First-principles data

Compound & Space group & Case & Theory & Result \\
\hline
NaTlO2 & I41/amd & - & AFQMC on cohesion (with the RPA's size correction) & E$_{coh}$ (AFQMC) 3.43 eV atom⁻¹; relative correlation contribution to the cohesive energy 56 % \\
AsBiSe$_2$Te & - & ultrathin sheet, bilayer, 180° twist, Te on top of Bi & DFT (LDA) & adhesion energy between the two layers 0.266 J/m2 \\
CaLaBe4C4 & P4/mmm & - & DFT-r2SCAN & theoretical density 4.26 g/cm³; formation energy ΔE$_{cp}$ relative to the most competing phases 261 meV atom⁻¹; cohesion energy 5.18 eV atom⁻¹; N(E$_F$) 0.30 per eV per atom \\
Tl2SiTeO6 & P-31c & - & r²SCAN+rVV10 & B$_0$ 43 GPa \\